Q: What does optB86b-vdW give for ZnIrSr (No. 74)?
A: The unit cell volume (Z = 4) is 233.6 Å³.